Calculated properties

DFT-r2SCAN gives YV2Ga4 (space group I4/mmm) a principal component of the electric field gradient at the gallium site of -5.90 ×10²¹ V/m², an electric field gradient asymmetry η at the gallium nucleus of 0.02, an unsigned quadrupole coupling constant (QCC) of Ga of 24.4 MHz and a highest zero-field quadrupole resonance frequency of the Ga nuclei of 12.2 MHz. DFT-r2SCAN gives YPd$_{4}$Au$_{8}$ (space group I4/mmm) a principal component of the electric field gradient at the yttrium site of 4.60 ×10²¹ V/m², an electric field gradient asymmetry η at the yttrium nucleus of 0.00, a principal component of the electric field gradient at the palladium site of -5.45 ×10²¹ V/m², an electric field gradient asymmetry η at the palladium nucleus of 0.53, an unsigned quadrupole coupling constant (QCC) of Pd of 86.9 MHz and a highest zero-field quadrupole resonance frequency of the Pd nuclei of 24.9 MHz. r²SCAN+rVV10 gives K$_{2}$Tl$_{2}$Te$_{2}$Se (space group C2/m) a principal component of the electric field gradient at the potassium site of 2.20 ×10²¹ V/m², an electric field gradient asymmetry η at the potassium nucleus of 0.18, an unsigned quadrupole coupling constant (QCC) of K of 3.21 MHz, a highest zero-field quadrupole resonance frequency of the K nuclei of 1.62 MHz and an electric field gradient asymmetry η at the thallium nucleus of 0.99. DFT-r2SCAN predicts that SrMgAl$_{2}$ (space group Cmcm) has a principal component of the electric field gradient at the strontium site of 2.13 ×10²¹ V/m², an electric field gradient asymmetry η at the strontium nucleus of 0.30, an unsigned quadrupole coupling constant (QCC) of Sr of 15.7 MHz, a highest zero-field quadrupole resonance frequency of the Sr nuclei of 2.60 MHz, a principal component of the electric field gradient at the magnesium site of -0.06 ×10²¹ V/m² and an electric field gradient asymmetry η at the magnesium nucleus of 0.79.